DFT results

Formula & Space group & Theory & Cell volume [Å³] & Number of atoms in the cell \\
\hline
InGaS2 & P-6m2, No. 187 & SevenNet-l3i5+D3(BJ) (machine-learned potential) & 192.6 & 8 \\